Computed values

DD-RSH-CAM run on Sr6SeS5 (C2/m), antisite S on the Se sublattice (remark: further charges may be stable) finished: (+2/0) CTL above the VBM = 0.12 eV, (+2/0) CTL below the CBM = 4.03 eV
r2SCAN+rVV10 with HSE06 band edges run on hexagonal MoS2(0001) grown on 4H SiC(0001)A (remark: this method missed its lab check) finished: conduction band offset of MoS2 with respect to SiC = -0.87 eV
r2SCAN+rVV10 run on tetragonal TiGa3(101)/orthorhombic FeAl6(001) finished: work of separation per unit area = 2.77 J/m², shortest nearest-neighbour distance across the interface = 2.45 angstrom, Φ(TiGa3) − Φ(FeAl6) = -0.0184 eV
r2SCAN+rVV10 run on PuSI (Pmmn) finished: V/N = 35.8 A^3/atom